Calculated properties

At the DFT-r2SCAN level, NaWO3 [Pm-3m] shows a calculated band-gap energy of 0.00 eV.